DFT results

[r²SCAN] Nb2Co2Pd in P4/mbm (remark: The state that began with all its spins parallel has moments of quite other sizes, and lies 15 meV per spin above this order in r2SCAN, which is far less than in the model. So its spins don't follow the model, and none of these values can be relied on): Neel temperature = 191 K, mean field temperature = 247 K, slowest magnon speed = 29 km/s
[r2SCAN+U] CoGa2GeO6 in C2/c, #15: Neel temperature = 9.8 K, mean field temperature = 22 K, Curie Weiss temperature = 16 K, magnon bandwidth = 7.0 meV, fastest magnon speed = 0.54 km/s, slowest magnon speed = 0.32 km/s
[r²SCAN] VSbSe4 in C2/m, #12: Neel temperature = 132 K, mean field temperature = 254 K, Curie Weiss temperature = -174 K, magnon bandwidth = 93 meV, fastest magnon speed = 66 km/s
[r2SCAN+rVV10] C8H9F8N4NiSb in P4/nmm, #129: Neel temperature = 24 K, mean field temperature = 37 K, Curie Weiss temperature = -37 K, magnon bandwidth = 9.6 meV, fastest magnon speed = 7.3 km/s, slowest magnon speed = 4.4 km/s
[r²SCAN] RuAs in Pnma: Neel temperature = 106 K, mean field temperature = 169 K, Curie Weiss temperature = 81 K, magnon bandwidth = 476 meV
[r2SCAN+U] FrMgNiF6 in Imma, #74: Neel temperature = 27 K, mean field temperature = 151 K, Curie Weiss temperature = -146 K, magnon bandwidth = 79 meV, fastest magnon speed = 43 km/s, slowest magnon speed = 5.6 km/s
[r²SCAN] Cs4IrO4 in C2/m: Neel temperature = 11 K, mean field temperature = 17 K, Curie Weiss temperature = -21 K, magnon bandwidth = 3.7 meV, fastest magnon speed = 2.4 km/s, slowest magnon speed = 0.90 km/s
[r²SCAN] BiRuO4 in C2/c: Neel temperature = 292 K, mean field temperature = 417 K, Curie Weiss temperature = -475 K, magnon bandwidth = 98 meV, fastest magnon speed = 44 km/s, slowest magnon speed = 26 km/s
[r²SCAN] Ag2Cr2PS6 in C2/m, #12: Neel temperature = 577 K, mean field temperature = 1010 K, Curie Weiss temperature = 1010 K, magnon bandwidth = 304 meV
[r²SCAN] LaMnCoC2 in I-4m2, #119: Neel temperature = 641 K, mean field temperature = 863 K, Curie Weiss temperature = 578 K, magnon bandwidth = 426 meV, slowest magnon speed = 28 km/s
[r²SCAN] TaCoIrCu in F-43m: Neel temperature = 167 K, mean field temperature = 264 K, magnon bandwidth = 170 meV
[r²SCAN] Y2BiFeO7 in Imma, #74: Neel temperature = 192 K, mean field temperature = 371 K, Curie Weiss temperature = -340 K, magnon bandwidth = 42 meV, fastest magnon speed = 21 km/s, slowest magnon speed = 9.6 km/s
[r2SCAN+U] Ni5Te2O12 in C2: Neel temperature = 22 K, mean field temperature = 105 K, Curie Weiss temperature = -55 K, magnon bandwidth = 33 meV, fastest magnon speed = 5.6 km/s
[r2SCAN+U] NaHf2VF11 in C2/m, #12: Neel temperature = 1.2 K, mean field temperature = 2.1 K, Curie Weiss temperature = -2.3 K, magnon bandwidth = 0.37 meV, fastest magnon speed = 0.26 km/s, slowest magnon speed = 0.06 km/s
[r2SCAN+rVV10] K2ReBr4Cl2 in C2/m, #12: Neel temperature = 10 K, mean field temperature = 33 K, Curie Weiss temperature = -87 K, magnon bandwidth = 10 meV, fastest magnon speed = 8.2 km/s
[r²SCAN] CuRuTaO6 in Pc, #7: Neel temperature = 206 K, mean field temperature = 316 K, Curie Weiss temperature = -129 K, fastest magnon speed = 26 km/s